{"compound": "Pr2BC", "space_group": "C2/m", "method": "r2SCAN+rVV10", "vibrational contribution to the entropy at 50 K [J/(mol K)]": 14.0, "vibrational contribution to the entropy at 100 K [J/(mol K)]": 38.4, "vibrational contribution to the entropy at 200 K [J/(mol K)]": 78.0, "vibrational contribution to the entropy at 298 K [J/(mol K)]": 107.6, "vibrational contribution to the entropy at 600 K [J/(mol K)]": 168.0, "vibrational contribution to the entropy at 1000 K [J/(mol K)]": 216.4}
{"compound": "CaInN", "space_group": "P4/nmm", "method": "PBEsol", "entropy at 298.15 K [J/(mol K)]": 86.85}
{"compound": "CuInY", "space_group": "P-62m", "method": "r2SCAN", "mean atomic volume V_at (T = 300 K) [Å³/atom]": 21.20, "ρ(300 K) [g/cm^3]": 6.98, "static-lattice bulk modulus [GPa]": 80, "0 K bulk modulus [GPa]": 81, "300 K bulk modulus [GPa]": 82, "heat capacity at constant pressure (T = 300 K) [J/(mol K)]": 75.0}
{"compound": "AsNbP", "space_group": "C2/m", "method": "PET-OMAD-S (machine-learned potential)", "lowest q = 0 optical phonon frequency ν_opt (minus sign if imaginary) [1/cm]": 139.6, "average linear thermal expansion coefficient at 300 K [ppm/K]": 6.002, "Grüneisen parameter at 300 K": 1.038, "C_P(T = 300 K) [J/(mol K)]": 68.22, "entropy at 298.15 K [J/(mol K)]": 79.95}
{"compound": "Hf5PdRh4", "space_group": "P4/mmm", "method": "r2SCAN", "energy above the ground-state hull [meV atom⁻¹]": 68, "cohesive energy [eV/atom]": 6.59, "D(E_F) [per eV per atom]": 0.71, "bare electronic specific heat coefficient γ [mJ/(mol K²)]": 16.6, "ρ [g/cm^3]": 13.45, "spin-orbit-corrected formation energy per atom [eV/atom]": -0.831}
{"compound": "MoV", "space_group": "Pm-3m", "method": "r2SCAN", "average linear thermal expansion coefficient at 300 K [ppm/K]": 6.409, "Grüneisen parameter at 300 K": 1.706, "C_P(T = 300 K) [J/(mol K)]": 46.88, "entropy at 298.15 K [J/(mol K)]": 53.80}
{"compound": "B2 AlMo", "method": "PBEsol+DMFT", "γ_el [mJ/(mol K²)]": 7.660}
{"compound": "Co21In2B6", "space_group": "Fm-3m", "method": "r2SCAN", "energy above the ground-state hull [meV atom⁻¹]": 60, "cohesive energy [eV/atom]": 4.93, "D(E_F) [per eV per atom]": 0.85, "bare electronic specific heat coefficient γ [mJ/(mol K²)]": 58.0, "ρ [g/cm^3]": 8.70}